First-principles data

| Compound | Symmetry | Case | Method | Remark | Result |
|---|---|---|---|---|---|
| monoclinic Cl5 K1 Pb2 | P2_1/c | - | SCAN | it relaxed far from the starting structure | unit cell dimension a 8.828 Å; length of lattice vector b 7.963 Å; unit-cell edge length c 12.465 Å; unit-cell angle β 89.81 degrees |
| rock-salt MgO | - | B-B pair (B_Mg–B_Mg) | hybrid DFT (HSE06) | - | metastable ε(+2/+1) − Ev 4.51 eV; metastable Ec − ε(+2/+1) 2.03 eV; metastable ε(+1/0) − Ev 2.94 eV; metastable Ec − ε(+1/0) 3.61 eV |
| monoclinic Mn2 Sc1 Se3 | C2/m | - | r2SCAN+SOC | - | magnetic anisotropy constant K 0.094 MJ/m³; magnetic anisotropy energy (MAE) 0.035 meV per magnetic atom |
| monoclinic As2 Na2 Se5 | C2/m | - | hybrid DFT (HSE06) | - | calculated band-gap energy 0.61 eV |
| Bi4Te3Se3 | Cm | electrons | r2SCAN+SOC | The undoped crystal's own electrons and holes change the coefficient by 10 μV/K or more up to 10¹⁸ per cm³ at 300 K, up to 10¹⁹ at 600 K and up to 10²⁰ at 900 K, and the second set's often at heavier doping and lower temperature too. Those values hang on the gap, and on giving electrons and holes the same relaxation time. r2SCAN usually makes a gap too narrow. HSE06 gives these bands a gap of 0.21 eV | thermopower at 300 K for a doping level of 1e+18 cm⁻³ -296 uV/K; thermopower at 300 K for a doping level of 1e+19 cm⁻³ -176 uV/K; thermopower at 300 K for a doping level of 1e+20 cm⁻³ -57 uV/K |
| trigonal TiTe2(0001)/β′-TaRu(110) junction | - | - | r2SCAN+rVV10 | - | work of separation 1.81 J/m2; minimum distance across the interface d_min 2.60 Å; contact potential difference Φ(film) − Φ(substrate) 0.28 eV |
| melt-quenched amorphous Ni59Al22Nb12W7 | - | - | DFT (r2SCAN) | a learned potential made the glass; some cells are partly ordered; this method failed its lab check | κ_total(600 K) 9.92 W/m-K |
| tetragonal Ga5 Ir4 Pd1 | P4/mmm | - | DFT (r2SCAN) | - | wavelength of the reflectance dip 410 nm; reflectance at the dip 39 % |
| Ir3Ge | Fm-3m | - | DFT (PBEsol) | - | average volume per atom 14.5 Å^3/atom |
| hexagonal B1 Ge1 Mo2 | P6_3/mmc | - | DFT (r2SCAN) | - | Mo 4d PDOS at EF (states/eV/Mo atom) 0.65; Ge 4s PDOS at EF (states/eV/Ge atom) 0.057; Ge 4p PDOS at EF (states/eV/Ge atom) 0.20; B 2p PDOS at EF (states/eV/B atom) 0.11 |
| triclinic C8H9FN6O | P-1 | - | r2SCAN+rVV10 | - | average Bader volume per C atom 7.6 Å3; average Bader volume per H atom 4.3 Å3; average Bader volume per O atom 18.5 Å3; average Bader volume per N atom 15.0 Å3; average Bader volume per F atom 14.9 Å3 |
| LaRhIrGe2 | P4/nmm | - | DFT (r2SCAN) | - | Ir 5d electron count per atom (filled states) 8.1; mean energy of the filled iridium 5d states measured from the Fermi level -2.89 eV; Ge 4s electron count per atom (filled states) 1.4; mean energy of the filled germanium 4s states measured from the Fermi level -9.21 eV; Ge 4p electron count per atom (filled states) 2.7; mean energy of the filled germanium 4p states measured from the Fermi level -3.66 eV |
| rhombohedral Hf1 K3 Se8 Y3 | R-3m | - | r2SCAN+rVV10 | - | average partial charge on potassium by Bader partitioning 0.81 e; average partial charge on yttrium by Bader partitioning 1.97 e; average partial charge on hafnium by Bader partitioning 2.15 e; average partial charge on selenium by Bader partitioning -1.31 e |
| epsilon-Ti2N | P42/mnm | - | DFT (r2SCAN) | - | vibrational free energy at 50 K 67 meV atom⁻¹; vibrational free energy at 100 K 66 meV atom⁻¹; vibrational free energy at 200 K 59 meV atom⁻¹; vibrational free energy at 298 K 45 meV atom⁻¹; vibrational free energy at 600 K -34 meV atom⁻¹; vibrational free energy at 1000 K -195 meV atom⁻¹ |
| monoclinic Cl11 Cs1 Hg5(010) surface | C2/m | terminated by 2 Cl, with 2 Hg beneath | r2SCAN+rVV10 | - | Δz of surface Cl (positive away from the slab center) 0.00 Å |
| monoclinic Ag2 Fe1 Mn2 O12 P3 | C2 | - | r2SCAN+U | - | pressure coefficient of the band gap dE_g/dP -12.2 meV/GPa; calculated dE_g/d ln V 1.49 eV; calculated dE_g^dir/d ln V 1.47 eV; d(log moment)/d(log volume) 0.06; bulk modulus under hydrostatic loading 122 GPa |
| CoPTe | Pmn21 | - | DFT (r2SCAN) | - | Co 3d PDOS at EF (states/eV/Co atom) 0.16; P 3p PDOS at EF (states/eV/P atom) 0.046; Te 5s PDOS at EF (states/eV/Te atom) 0.013; Te 5p PDOS at EF (states/eV/Te atom) 0.056 |
| monoclinic Fe1 O6 Sr2 Ta1 | P2_1/c | Sr vacancy (V_Sr) diffusion, ion charge: 2, path: the easiest | HSE06 on a learned potential's paths | - | activation energy for migration 3.27 eV |
| tetragonal C4 Pa1 Th3 | P4/mmm | - | r2SCAN+rVV10 | - | net magnetic moment μ 0.00 μ_B/atom |
| cubic B1 O8 P1 V4 | F-43m | - | r2SCAN+U | - | net magnetic moment μ 0.00 μ_B/atom |
| pyrochlore La2Ti2O7 | Fd-3m | - | DFT (r2SCAN) | - | O 2p electron count per atom (filled states) 4.8; DOS-weighted average of E − E_VBM over occupied O 2p states -1.93 eV |
| monoclinic Ag7 Al3 Ca2 | P2/m | - | DFT (r2SCAN) | - | incompressibility 78 GPa |
| rhombohedral Ag3 I1 S1 | R3 | - | DFT (r2SCAN) | - | largest electro-optic tensor element rij 2.33 pm/V; largest EO figure of merit n³r 46.7 pm/V; largest electro-optic n³r normalised to the permittivity along the field 3.34 pm/V |
| rhombohedral Ba2 Mg17(10-11) surface | R-3m | terminated by half a layer of Mg, with BaMg2 beneath | DFT (r2SCAN) | - | Δz of surface Mg (positive away from the slab center) -0.19 Å |
| monoclinic HfO2 | P21/c | Mg on Hf's site | hybrid DFT (HSE06) | the host may rearrange around Mg_Hf(+2) | total magnetisation (charge state +2) 2 Bohr magnetons |
| monoclinic Ge1 O5 Pb3 | P2_1 | O vacancy (V_O), site 2a at 0.12 0.69 0.89 | DD-RSH-CAM | further charges may be stable | ε(+2/+1) − Ev 2.04 eV; Ec − ε(+2/+1) 1.91 eV; ε(+1/0) − Ev 2.14 eV; Ec − ε(+1/0) 1.81 eV; ε(0/-2) − Ev 3.71 eV; Ec − ε(0/-2) 0.25 eV |
| rhombohedral Cd5 S4 Se1 | R3m | - | DFT (PBEsol) | - | lowest Γ-point phonon frequency excluding acoustic modes (imaginary reported as negative) 26.41 cm^-1 |
| monoclinic Br1 C2 La1 O6 | C2/c | - | DFT (r2SCAN) | - | dNN(C–O) 1.24 Å; dNN(Br–O) 2.08 Å; dNN(La–O) 2.41 Å |
| RbLuFeO3 | Cmcm | - | r2SCAN+U | - | dNN(Fe–O) 1.96 Å; dNN(Lu–O) 2.25 Å; dNN(Rb–O) 2.96 Å |
| Sr3NiScO6 | C2/c | (11-1) surface, ending in 2 Sr over O, from the bulk band edges | r2SCAN+U | - | surface ionization potential 3.03 eV |
| zinc-blende GaSb | - | interstitial Sb (Sb_i) | r2SCAN+rVV10 with HSE06 band edges | - | emission linewidth at 300 K for hole capture by the -1 charge state 0.17 eV |
| rhombohedral Al18 Fe8 Si5 | R-3 | - | r2SCAN, harmonic | - | softest optical mode frequency at the Γ point (r2SCAN, negative for an unstable mode) 50 cm^-1; ω_max(Γ) (r2SCAN, no LO-TO splitting) 534 cm^-1; r2SCAN frequency of the softest cell-doubling mode (imaginary shown as negative) 49 cm^-1; frequency of the most unstable phonon mode from r2SCAN (negative, or 0 if all modes are stable) 0 cm^-1; upper limit of the r2SCAN phonon spectrum 539 cm^-1; centre of gravity of the r²SCAN vibrational density of states 276 cm^-1 |